Simulation summary

[HISS] BiSn2Au [C2/m]: unit-cell volume (Z = 2) = 211.4 Å³, volume per atom = 26.43 Å³
[r2SCAN+rVV10] RbMg2TlBi2 [P4mm]: cell volume (6 atoms) = 199.5 Å³, volume per atom = 33.25 Å³
[LDA] Sn3C5 [P-43m]: volume of the conventional unit cell (Z = 1) = 99.45 Å³, volume per atom = 12.43 Å³
[PBE] TlBiSe2 [Amm2]: conventional cell volume (Z = 2) = 265.5 Å³
[PBEsol] GaRh3CaGe [P-6m2]: unit cell volume (Z = 1) = 100.9 Å³
[r2SCAN] Zn2CdBeTe4 [R3m]: unit-cell volume (hexagonal axes) = 688.0 Å³, number of formula units Z = 3
[r2SCAN+rVV10] CuGdCaTeSe2 [Cmcm]: unit-cell volume (Z = 4) = 613.7 Å³, volume per atom = 25.57 Å³
[r2SCAN] Co6VMn2Ge3 [Immm]: unit cell volume = 279.4 Å³, number of formula units Z = 2, volume per atom = 11.64 Å³
[HSE06] calcite-type GaBO3 [R-3c]: conventional cell volume (hexagonal axes) = 258.1 Å³, number of atoms in the cell = 30, volume per atom = 8.603 Å³
[r2SCAN] NiSb2 [Pa-3]: cell volume = 246.8 Å³, number of formula units Z = 4
[r2SCAN+rVV10] PtTiSe2Te2 [P-3m1]: unit-cell volume = 145.6 Å³, number of formula units Z = 1, volume per atom = 24.26 Å³
[r2SCANh] Ti2CdCaO6 [P21/m]: unit cell volume (Z = 2) = 219.4 Å³
[r2SCAN+rVV10] Rb2ZnGeSe4 [I-42m]: volume of the unit cell (16 atoms) = 440.6 Å³, volume per atom = 27.54 Å³
[vdW-DF-C09] beta′-MgAg: cell volume V = 35.59 Å³, number of formula units Z = 1
[r2SCAN] SnAuSb [F-43m]: conventional cell volume = 313.2 Å³, number of formula units Z = 4
[r2SCAN] Cr2MoVGe [Amm2]: conventional cell volume = 404.1 Å³, number of formula units Z = 6, volume per atom = 13.47 Å³
[PET-OMAD-S (machine-learned potential)] SnGe5N8 [Pm]: unit cell volume = 181.8 Å³, number of formula units Z = 1
[PBE] Al3Co20C6 [Fm-3m]: unit cell volume = 1103 Å³, number of atoms in the cell = 116
[r2SCAN+rVV10] AlTlTe2 [I-4m2]: unit-cell volume = 254.2 Å³, number of formula units Z = 2
[PET-OMat-S (machine-learned potential)] Pb8AuAg3Ca4 [I-42m]: volume of the conventional unit cell = 871.5 Å³, number of formula units Z = 2, volume per atom = 27.23 Å³
[r2SCAN] Zr4CoNi [I422]: unit cell volume (12 atoms) = 218.9 Å³, volume per atom = 18.24 Å³
[PET-OMAD-S (machine-learned potential)] Hg3S2Te [Imm2]: volume of the unit cell (Z = 2) = 337.8 Å³, volume per atom = 28.15 Å³
[r2SCAN+U] InFeLiF6 [P42nm]: cell volume V (18 atoms) = 219.2 Å³
[r2SCAN+U] Cs2UI5Cl [I4mm]: unit cell volume = 849.1 Å³, number of formula units Z = 2, volume per atom = 47.17 Å³